DFT results

DFT-r2SCAN run on TlAg₂VS₄ (I4̄2m) finished: n-type DOS effective mass = 0.69 m_0, Nc at 300 K = 1.4e+19 per cm³, CB1–CB2 separation = 1.16 eV, effective mass of holes = 0.38 m_0, density of states effective mass of holes = 0.93 m_0, hole effective density of states (Nv) at 300 K = 2.3e+19 per cm³
DFT-HSE06 run on Ag₂MgGeS₄(112) slab (I4̄), S-terminated, with Ag₂MgGe beneath, from the bulk band edges finished: surface ionization potential (IP) = 7.50 eV
r²SCAN+rVV10 run on LaSb (P4/mmm) finished: R(450 nm) = 50 %, R(550 nm) = 48 %, R(633 nm) = 51 %, R(650 nm) = 52 %
r²SCAN+rVV10 with HSE06 band edges run on Sc₃In₃ZrSe₈ (R3̄m), Al substituting for Zr (AlZr), at the chemical potential limit most favorable to the defect finished: midgap formation energy = 0.47 eV
DFT-PBEsol run on ScCo₂TaO₆ (R3) (remark: doubtful: the cells may be in different spin or electronic states, so their differences needn't come from the stated change; without LO-TO splitting) finished: top zone-centre optical mode = 705 cm⁻¹
DFT-r2SCAN run on ErCuSb₂ (P4/nmm) finished: ρ (I ∥ a) at 300 K = 14 micro-ohm cm, c-axis resistivity at 300 K = 92 micro-ohm cm
DFT-r2SCAN run on Y₄Sn₂N (I4/mmm) finished: ρ × λ (worst axis) = 34.4 ×10⁻¹⁶ Ω m², transport spin polarisation = 23 %
DFT-r2SCAN run on HfFe₆Sn₆ (P6/mmm) finished: density of states at the Fermi energy = 0.25 per eV per atom
r²SCAN+rVV10 run on BaAgAsS3 (C2/m) finished: first-order pressure coefficient of the electronic gap = -85.1 meV/GPa, computed band gap volume deformation potential = 3.30 eV, computed slope of the minimum direct gap vs. ln(V/V0) = 3.74 eV, bulk modulus = 38.8 GPa
r²SCAN with HSE06 band edges run on MoTeO₆ (R3̄), vacant Te site (VTe), Δμ from equilibrium with the host's decomposition products (remark: further charges may be stable) finished: midgap formation energy = 4.94 eV
PET-MAD-S 1.6 (machine-learned potential) run on CsHgInBr₆ (P312) finished: stiffness matrix element C44 = 6.92 GPa, ν (Hill average) = 0.359, isotropic aggregate VP = 2.403 km s⁻¹, S-wave velocity of the polycrystalline material = 1.126 km s⁻¹, elastic Debye temperature θD = 110.4 K
DFT-r2SCAN run on CaY₂Au₆ (P6/mmm) finished: Re(ε) at 633 nm = -6.8, imaginary part of the dielectric constant at a wavelength of 633 nm = 9.0